Simulation summary

When Tl₂HfBr₄Cl₂ (space group C2/m) is calculated with r2SCAN+rVV10, the hole mass (along c) is 0.82 m_e, the hole mass (along b) is 1.0 m_e and the hole mass (normal to the bc plane) is 3.4 m_e.

We ran r2SCAN+rVV10 on Co₂VTe₃ (space group P2₁/m) and found that its nearest neighbours (Co–V) is 2.40 Å and its nearest neighbours (Co–Te) is 2.54 Å.

When BeCu₂Cl₄ (space group I-42m) (at 8 GPa) is calculated with GFN1-xTB (tight binding) (remark: doubtful: it relaxed to a cell whose proportions differ from the given one's by over 8%), the lowest optical phonon at the zone centre (negative if imaginary) is 32.28 cm⁻¹.

We ran r2SCAN+SOC on Cu₂TiS₃ (space group C2/m) (remark: The undoped crystal's own electrons and holes change the coefficient by 10 μV/K or more up to 10¹⁹ per cm³ at 600 K and up to 10²⁰ at 900 K, and the second set's often at heavier doping and lower temperature too. Those values hang on the gap, and on giving electrons and holes the same relaxation time. r2SCAN usually makes a gap too narrow) and found that its undoped carriers of each sign (300 K) is 3.1e+16 per cm³, its undoped carriers of each sign (600 K) is 5.4e+18 per cm³ and its undoped carriers of each sign (900 K) is 3.9e+19 per cm³.